First-principles data

Q: What does GGA-PBE give for Y2O2(TeO3) (P2_1, No. 4)?
A: The unit cell volume is 240.6 Å³, the number of atoms in the cell is 16 and the volume per atom is 15.04 Å³.

Q: What does r²SCAN give for BaCuFeSe3 (C222_1, No. 20)?
A: The volume of the conventional unit cell (24 atoms) is 600.5 Å³.

Task: estimate the r2SCANh result for Ag2HgGeTeSe3 (Cm).
Answer: unit-cell volume (16 atoms) 443.4 Å³ and volume per atom 27.71 Å³

Task: estimate the LDA result for Pb5S2Se3 (R-3m, No. 166).
Answer: volume of the conventional unit cell (hexagonal axes) 809.9 Å³ and number of formula units Z 3